Calculated properties

## As3 K1 O12 Sn2 (R-3c)
r2SCAN meta-GGA results
energy separation between the two highest valence bands: 0.00 eV

## C₁₂H₁₂O₆P₂ (P2₁/c)
r2SCAN+rVV10 results
energy separation between the two highest valence bands: 0.12 eV

## BaGa2As2 (P2/m)
r2SCAN+rVV10 results
energy separation between the two highest valence bands: 0.54 eV

## Ac1 B1 S3 (Pna2₁)
r2SCAN meta-GGA results
energy separation between the two highest valence bands: 0.00 eV

## Ag3 Cs1 Pr2 Te5 (Cmcm)
r2SCAN+rVV10 results
energy separation between the two highest valence bands: 0.07 eV

## Sc2P3N7 (P-421m)
r2SCAN meta-GGA results
energy separation between the two highest valence bands: 0.00 eV

## C₁₇H₁₆O₅ (P-1)
r2SCAN+rVV10 results
energy separation between the two highest valence bands: 0.17 eV